* Y₂ScRu (space group No. 62): r2SCAN mean atoms-in-molecules (AIM) charge on Y 1.16 e, mean atoms-in-molecules (AIM) charge on Sc 0.87 e, mean atoms-in-molecules (AIM) charge on Ru -3.20 e
* RaSr₃I₈ (space group No. 166): r²SCAN+rVV10 mean atoms-in-molecules (AIM) charge on Ra 1.54 e, mean atoms-in-molecules (AIM) charge on Sr 1.55 e, mean atoms-in-molecules (AIM) charge on I -0.77 e
* Ti₄TaNb (space group No. 2): r2SCAN mean atoms-in-molecules (AIM) charge on Ti 0.57 e, mean atoms-in-molecules (AIM) charge on Ta -1.52 e, mean atoms-in-molecules (AIM) charge on Nb -0.78 e
* FeVMoO₇ (space group No. 2): r²SCAN+U mean atoms-in-molecules (AIM) charge on Fe 2.04 e, mean atoms-in-molecules (AIM) charge on V 2.32 e, mean atoms-in-molecules (AIM) charge on Mo 2.79 e, mean atoms-in-molecules (AIM) charge on O -1.02 e
* Ca₂EuSbO₆ (space group No. 7): r2SCAN mean atoms-in-molecules (AIM) charge on Ca 1.59 e, mean atoms-in-molecules (AIM) charge on Eu 2.09 e, mean atoms-in-molecules (AIM) charge on Sb 3.04 e, mean atoms-in-molecules (AIM) charge on O -1.38 e
* Zn₂Cr₃O₈ (space group No. 186): r²SCAN+U mean atoms-in-molecules (AIM) charge on Zn 1.40 e, mean atoms-in-molecules (AIM) charge on Cr 2.05 e, mean atoms-in-molecules (AIM) charge on O -1.12 e
* Ce₂Ni₅Zn₂ (space group No. 166): r2SCAN mean atoms-in-molecules (AIM) charge on Ce 1.24 e, mean atoms-in-molecules (AIM) charge on Ni -0.43 e, mean atoms-in-molecules (AIM) charge on Zn -0.17 e
* strontium manganese trioxide (space group No. 20): r²SCAN+U mean atoms-in-molecules (AIM) charge on Sr 1.65 e, mean atoms-in-molecules (AIM) charge on Mn 1.97 e, mean atoms-in-molecules (AIM) charge on O -1.21 e
* Ni3PdPt12 (space group P4/mmm): r2SCAN mean atoms-in-molecules (AIM) charge on Ni 0.56 e, mean atoms-in-molecules (AIM) charge on Pd 0.17 e, mean atoms-in-molecules (AIM) charge on Pt -0.16 e
* TlHg2MnCl8 (space group P-1): r²SCAN+U+rVV10 mean atoms-in-molecules (AIM) charge on Tl 0.80 e, mean atoms-in-molecules (AIM) charge on Hg 0.92 e, mean atoms-in-molecules (AIM) charge on Mn 1.60 e, mean atoms-in-molecules (AIM) charge on Cl -0.53 e
* iodine(III) chloride (space group No. 2): r²SCAN+rVV10 mean atoms-in-molecules (AIM) charge on I 1.17 e, mean atoms-in-molecules (AIM) charge on Cl -0.39 e
* Ca₂Pd₄ZnSi₃ (space group No. 115): r2SCAN mean atoms-in-molecules (AIM) charge on Ca 1.44 e, mean atoms-in-molecules (AIM) charge on Pd -0.99 e, mean atoms-in-molecules (AIM) charge on Zn 0.28 e, mean atoms-in-molecules (AIM) charge on Si 0.27 e
* BaGaSnH (space group No. 156): r2SCAN mean atoms-in-molecules (AIM) charge on Ba 1.32 e, mean atoms-in-molecules (AIM) charge on Ga 0.03 e, mean atoms-in-molecules (AIM) charge on Sn -0.78 e, mean atoms-in-molecules (AIM) charge on H -0.57 e
* Y₈PTe₄S₃ (space group No. 166): r²SCAN+rVV10 mean atoms-in-molecules (AIM) charge on Y 1.68 e, mean atoms-in-molecules (AIM) charge on P -2.25 e, mean atoms-in-molecules (AIM) charge on Te -1.43 e, mean atoms-in-molecules (AIM) charge on S -1.82 e
* Ti₄AsN₂ (space group No. 63): r2SCAN mean atoms-in-molecules (AIM) charge on Ti 1.39 e, mean atoms-in-molecules (AIM) charge on As -1.73 e, mean atoms-in-molecules (AIM) charge on N -1.91 e
* RbPaVO4 (space group Imma): r²SCAN+U mean atoms-in-molecules (AIM) charge on Rb 0.83 e, mean atoms-in-molecules (AIM) charge on Pa 2.85 e, mean atoms-in-molecules (AIM) charge on V 1.52 e, mean atoms-in-molecules (AIM) charge on O -1.30 e
* SrAu₉Zn₂ (space group No. 141): r2SCAN mean atoms-in-molecules (AIM) charge on Sr 1.53 e, mean atoms-in-molecules (AIM) charge on Au -0.31 e, mean atoms-in-molecules (AIM) charge on Zn 0.65 e
* CaYZn (space group No. 107): r2SCAN mean atoms-in-molecules (AIM) charge on Ca 1.21 e, mean atoms-in-molecules (AIM) charge on Y 0.65 e, mean atoms-in-molecules (AIM) charge on Zn -1.86 e
* Mg₄Pt₂In₅ (space group No. 10): r2SCAN mean atoms-in-molecules (AIM) charge on Mg 1.58 e, mean atoms-in-molecules (AIM) charge on Pt -2.02 e, mean atoms-in-molecules (AIM) charge on In -0.45 e
* CoMnFeS₄ (space group No. 91): r2SCAN mean atoms-in-molecules (AIM) charge on Co 0.87 e, mean atoms-in-molecules (AIM) charge on Mn 1.32 e, mean atoms-in-molecules (AIM) charge on Fe 1.25 e, mean atoms-in-molecules (AIM) charge on S -0.86 e
* Rb₂NpO₂Br₄ (space group No. 12): r²SCAN+U mean atoms-in-molecules (AIM) charge on Rb 0.87 e, mean atoms-in-molecules (AIM) charge on Np 2.62 e, mean atoms-in-molecules (AIM) charge on O -0.86 e, mean atoms-in-molecules (AIM) charge on Br -0.66 e
* Cs₃RbCl₄ (space group No. 65): r²SCAN+rVV10 mean atoms-in-molecules (AIM) charge on Cs 0.85 e, mean atoms-in-molecules (AIM) charge on Rb 0.86 e, mean atoms-in-molecules (AIM) charge on Cl -0.85 e
* MgZr6Zn23 (space group Fm-3m): r2SCAN mean atoms-in-molecules (AIM) charge on Mg 1.55 e, mean atoms-in-molecules (AIM) charge on Zr 1.39 e, mean atoms-in-molecules (AIM) charge on Zn -0.43 e
* TlIrO₃ (space group No. 148): r²SCAN+rVV10 mean atoms-in-molecules (AIM) charge on Tl 0.85 e, mean atoms-in-molecules (AIM) charge on Ir 1.96 e, mean atoms-in-molecules (AIM) charge on O -0.94 e
* LaYIn (space group P63/mmc): r2SCAN mean atoms-in-molecules (AIM) charge on La 0.80 e, mean atoms-in-molecules (AIM) charge on Y 1.29 e, mean atoms-in-molecules (AIM) charge on In -2.09 e
* Li2Ni3O6 (space group P-1): r²SCAN+U mean atoms-in-molecules (AIM) charge on Li 0.91 e, mean atoms-in-molecules (AIM) charge on Ni 1.47 e, mean atoms-in-molecules (AIM) charge on O -1.04 e
* Y₃In₃PaSe₈ (space group No. 166): r²SCAN+rVV10 mean atoms-in-molecules (AIM) charge on Y 1.94 e, mean atoms-in-molecules (AIM) charge on In 0.66 e, mean atoms-in-molecules (AIM) charge on Pa 2.08 e, mean atoms-in-molecules (AIM) charge on Se -1.23 e
* Ag₂As₂Se₅ (space group No. 12): r²SCAN+rVV10 mean atoms-in-molecules (AIM) charge on Ag 0.39 e, mean atoms-in-molecules (AIM) charge on As 0.53 e, mean atoms-in-molecules (AIM) charge on Se -0.37 e
* Mg₃InAl (space group No. 62): r2SCAN mean atoms-in-molecules (AIM) charge on Mg 1.33 e, mean atoms-in-molecules (AIM) charge on In -2.55 e, mean atoms-in-molecules (AIM) charge on Al -1.44 e
* GaAl₂CrS₆ (space group No. 15): r2SCAN mean atoms-in-molecules (AIM) charge on Ga 1.43 e, mean atoms-in-molecules (AIM) charge on Al 2.35 e, mean atoms-in-molecules (AIM) charge on Cr 1.44 e, mean atoms-in-molecules (AIM) charge on S -1.26 e
* FePd15Cu4 (space group P4/mmm): r2SCAN mean atoms-in-molecules (AIM) charge on Fe 0.87 e, mean atoms-in-molecules (AIM) charge on Pd -0.14 e, mean atoms-in-molecules (AIM) charge on Cu 0.31 e
* NaEuTiNbO6F (space group Imma): r2SCAN mean atoms-in-molecules (AIM) charge on Na 0.90 e, mean atoms-in-molecules (AIM) charge on Eu 2.13 e, mean atoms-in-molecules (AIM) charge on Ti 2.39 e, mean atoms-in-molecules (AIM) charge on Nb 2.91 e, mean atoms-in-molecules (AIM) charge on O -1.25 e, mean atoms-in-molecules (AIM) charge on F -0.81 e